When AgCu2I4 in I-4, #82 is calculated with r2SCAN meta-GGA, the mean atomic volume is 32.5 Å³/atom.
We ran r2SCAN meta-GGA on the (100) surface of Y3Au3Sb4 in I-43d (ending in half a plane of Y2Au2 over 2 Sb) and found that its surface energy per unit area is 1.04 J/m^2.
When CaAlH5 in P21/c is calculated with r2SCAN meta-GGA, the ΔE(VB1–VB2) is 0.12 eV.
We ran r2SCAN meta-GGA on Y2Ir9B6 in P6/mmm and found that its DOS at the Fermi level is 0.21 per eV per atom.